Calculated properties

compound & symmetry & functional & result \\
\hline
Tl2HfO3 & Cmcm & PBEsol & volume of the conventional unit cell (24 atoms) 436.8 Å³ \\
In2Si2O7 & C2/m & PET-OMAD-S (machine-learned potential) & unit cell volume (22 atoms) 265.1 Å³ \\
TlPbBr$_{3}$ & #161 & PBEsol & cell volume V (hexagonal axes, 30 atoms) 1122 Å³ \\
Al$_{4}$PN$_{3}$ & #215 & PBE & conventional cell volume 103.3 Å³; number of atoms in the cell 8; volume per atom 12.91 Å³ \\